Computed values

With DFT-r2SCAN, we obtain for La12Co5Bi in Immm an energy above the ground-state hull of 57 meV per atom, an atomisation energy per atom of 4.21 eV/atom, a Fermi-level density of states of 0.79 per eV per atom, a bare linear specific-heat coefficient γb of 33.5 mJ/(mol K²), a mass density of 6.91 g cm⁻³ and a formation enthalpy with spin-orbit coupling of -0.146 eV/atom.
With r²SCAN+rVV10, we obtain for TlCeCoS3 in P21/m an energy above the ground-state hull of 70 meV per atom, an atomisation energy per atom of 4.70 eV/atom, a Fermi-level density of states of 0.92 per eV per atom, a bare linear specific-heat coefficient γb of 13.02 mJ/(mol K²), a mass density of 5.46 g cm⁻³ and a formation enthalpy with spin-orbit coupling of -1.171 eV/atom.
Calculations on Y2Rh6P in Fm-3m with DFT-r2SCAN yield an energy above the ground-state hull of 0.0 meV per atom, an atomisation energy per atom of 5.80 eV/atom, a Fermi-level density of states of 0.87 per eV per atom, a bare linear specific-heat coefficient γb of 18.54 mJ/(mol K²) and a mass density of 9.41 g cm⁻³.
With DFT-r2SCAN, we obtain for Ba5Ge3F in I4/mcm an energy above the ground-state hull of 11 meV per atom, an atomisation energy per atom of 3.77 eV/atom, a Fermi-level density of states of 0.64 per eV per atom, a bare linear specific-heat coefficient γb of 13.68 mJ/(mol K²) and a mass density of 5.09 g cm⁻³.
Calculations on La2PdAl10 in I4/mmm with DFT-r2SCAN yield an energy above the ground-state hull of 0.0 meV per atom, an atomisation energy per atom of 4.17 eV/atom, a Fermi-level density of states of 0.25 per eV per atom, a bare linear specific-heat coefficient γb of 7.5 mJ/(mol K²) and a mass density of 4.13 g cm⁻³.
With DFT-r2SCAN, we obtain for NiAu2Zn in P4/mmm an energy above the ground-state hull of 21 meV per atom, an atomisation energy per atom of 3.36 eV/atom, a Fermi-level density of states of 0.26 per eV per atom, a bare linear specific-heat coefficient γb of 2.44 mJ/(mol K²), a mass density of 14.67 g cm⁻³ and a formation enthalpy with spin-orbit coupling of -0.140 eV/atom.
Calculations on SrCaAg2 in P4/mmm with DFT-r2SCAN yield an energy above the ground-state hull of 62 meV per atom, an atomisation energy per atom of 2.64 eV/atom, a Fermi-level density of states of 0.78 per eV per atom, a bare linear specific-heat coefficient γb of 7.36 mJ/(mol K²) and a mass density of 5.22 g cm⁻³.
With DFT-r2SCAN, we obtain for CaAu11Ga in C2/m an energy above the ground-state hull of 19 meV per atom, an atomisation energy per atom of 3.50 eV/atom, a Fermi-level density of states of 0.26 per eV per atom, a bare linear specific-heat coefficient γb of 7.9 mJ/(mol K²), a mass density of 15.42 g cm⁻³ and a formation enthalpy with spin-orbit coupling of -0.228 eV/atom.
Calculations on Hf2Ni2Al in Cmmm with DFT-r2SCAN yield an energy above the ground-state hull of 76 meV per atom, an atomisation energy per atom of 5.65 eV/atom, a Fermi-level density of states of 0.62 per eV per atom, a bare linear specific-heat coefficient γb of 7.35 mJ/(mol K²), a mass density of 10.35 g cm⁻³ and a formation enthalpy with spin-orbit coupling of -0.534 eV/atom.
With DFT-r2SCAN, we obtain for CrNi3Rh12 in P4/mmm an energy above the ground-state hull of 13 meV per atom, an atomisation energy per atom of 5.20 eV/atom, a Fermi-level density of states of 0.92 per eV per atom, a bare linear specific-heat coefficient γb of 34.7 mJ/(mol K²) and a mass density of 11.47 g cm⁻³.
Calculations on WFe22B6 in F-43m with DFT-r2SCAN yield an energy above the ground-state hull of 43 meV per atom, an atomisation energy per atom of 5.21 eV/atom, a Fermi-level density of states of 0.59 per eV per atom, a bare linear specific-heat coefficient γb of 40.3 mJ/(mol K²), a mass density of 8.09 g cm⁻³ and a formation enthalpy with spin-orbit coupling of -0.114 eV/atom.
Calculations on La3Pd3Te4 in I-43d with r²SCAN+rVV10 yield an energy above the ground-state hull of 5 meV per atom, an atomisation energy per atom of 5.00 eV/atom, a Fermi-level density of states of 0.74 per eV per atom, a bare linear specific-heat coefficient γb of 17.4 mJ/(mol K²), a mass density of 8.19 g cm⁻³ and a formation enthalpy with spin-orbit coupling of -1.386 eV/atom.
With DFT-r2SCAN, we obtain for Pd2TaIn in P4/mmm an energy above the ground-state hull of 105 meV per atom, an atomisation energy per atom of 5.01 eV/atom, a Fermi-level density of states of 0.63 per eV per atom, a bare linear specific-heat coefficient γb of 5.96 mJ/(mol K²), a mass density of 12.62 g cm⁻³ and a formation enthalpy with spin-orbit coupling of -0.366 eV/atom.
Calculations on Sc3Mn2RhGe3 in Amm2 with DFT-r2SCAN yield an energy above the ground-state hull of 0.0 meV per atom, an atomisation energy per atom of 4.78 eV/atom, a Fermi-level density of states of 0.40 per eV per atom, a bare linear specific-heat coefficient γb of 8.37 mJ/(mol K²) and a mass density of 6.11 g cm⁻³.
With r²SCAN+rVV10, we obtain for Ba2Ag4GeSb3 in P-4m2 an energy above the ground-state hull of 47 meV per atom, an atomisation energy per atom of 3.48 eV/atom, a Fermi-level density of states of 0.34 per eV per atom, a bare linear specific-heat coefficient γb of 8.0 mJ/(mol K²), a mass density of 7.36 g cm⁻³ and a formation enthalpy with spin-orbit coupling of -0.524 eV/atom.
Calculations on Sc2CoP in Amm2 with DFT-r2SCAN yield an energy above the ground-state hull of 36 meV per atom, an atomisation energy per atom of 5.00 eV/atom, a Fermi-level density of states of 0.44 per eV per atom, a bare linear specific-heat coefficient γb of 4.16 mJ/(mol K²) and a mass density of 4.46 g cm⁻³.